{"formula": "Al8Si", "sg": "I4/mmm", "xc": "DFT-r2SCAN", "total spin moment [μB per formula unit]": 0.00}